DFT (r2SCAN) predicts that monoclinic Sn₁₆Au₄Pd₁₁Os (C2/m, #12) has a volume of the conventional unit cell (Z = 2) of 1322 Å³.
r2SCAN+rVV10 predicts that 1T-FeCl2 (P-3m1) has a unit cell volume of 63.15 Å³ and a number of atoms in the cell of 3.
SevenNet-0 (machine-learned potential) gives rhombohedral Cu₆Se (R3̄m, #166) (remark: doubtful: it relaxed to a cell whose proportions differ from the given one's by over 8%) a volume of the unit cell (hexagonal axes, Z = 3) of 268.5 Å³ and a volume per atom of 12.78 Å³.
DFT (r2SCAN) predicts that tetragonal Zr₂CaBaO₆ (I4̄2m, #121) has a unit-cell volume of 279.7 Å³ and a number of formula units Z of 2.
rev-vdW-DF2 predicts that orthorhombic Sr₂Te₅Br₂ (Cmcm, #63) has a unit cell volume (Z = 4) of 1147 Å³.
r2SCAN+rVV10 gives orthorhombic Hf₂Si₃Bi₂ (Cmcm, #63) a volume of the conventional unit cell of 602.6 Å³ and a number of atoms in the cell of 28.
AM05 gives TiCo2P2 (P-3m1) a volume of the conventional unit cell (5 atoms) of 62.79 Å³.
vdW-DF-cx predicts that orthorhombic Cd₄P₂I₃ (Pbca, #61) has a unit cell volume of 2044 Å³ and a number of formula units Z of 8.
DFT (r2SCAN) gives orthorhombic RuMoSi (Pnma, #62) a cell volume of 167.3 Å³ and a number of formula units Z of 4.
DFT (r2SCAN) predicts that cubic Sc₂Ca₃Ge₃O₁₂ (Ia3̄d, #230) has a volume of the conventional unit cell of 1958 Å³, a number of atoms in the cell of 160 and a volume per atom of 12.24 Å³.
DFT (r2SCAN) gives spinel-type K₂ZnC₄N₄ a volume of the conventional unit cell of 1953 Å³, a number of formula units Z of 8 and a volume per atom of 22.19 Å³.
DFT (PBEsol) predicts that hexagonal ordered Hf₀.₅Zr₀.₅Ni₃ (P6̄m2, #187) has a unit cell volume of 100.0 Å³ and a number of atoms in the cell of 8.
DFT (PBEsol) predicts that tetragonal InY₇N₇ (P4/mmm, #123) has a cell volume of 225.6 Å³ and a number of formula units Z of 1.
SevenNet-l3i5 (machine-learned potential) gives MgLi2Sn (Fm-3m) a volume of the conventional unit cell (Z = 4) of 297.2 Å³.
DFT (r2SCAN) predicts that hexagonal InPdHo (P6̄2m, #189) has a unit cell volume (9 atoms) of 192.2 Å³ and a volume per atom of 21.36 Å³.
PBE+D3(BJ) predicts that TiSSe (P63mc) has a unit cell volume (Z = 2) of 119.3 Å³ and a volume per atom of 19.88 Å³.